Simulation summary

formula & space group & functional & remark & net magnetic moment [μB/formula unit] \\
\hline
Cd$_{9}$Rh$_{4}$Nd$_{11}$ & Cmmm & r2SCAN meta-GGA & 4f moments left out; the magnetic order is undecided & 0.81 \\
Fe$_{2}$Mo$_{2}$N & P4/mmm & r2SCAN meta-GGA & another spin order may be lower & 3.26 \\
pyrite-type MnTe$_{2}$ & Pa$\bar{3}$ & PBE+U & in its own antiferromagnetic order & 0.00 \\
VTiSi & F-43m & DFT-LDA & another spin order may be lower & 3.10 \\